Computed values

formula, symmetry, system, method, density of states within about 0.4 eV of the Fermi energy [states/eV per atom]
IrCo6Ti5, "Cmmm, no. 65", on the lattice of IrCo6Ni5, r2SCAN+rVV10, 1.031
Bi2Pd, Pa-3, "Pb substituting for Bi, 1 in 16", rev-vdW-DF2, 0.483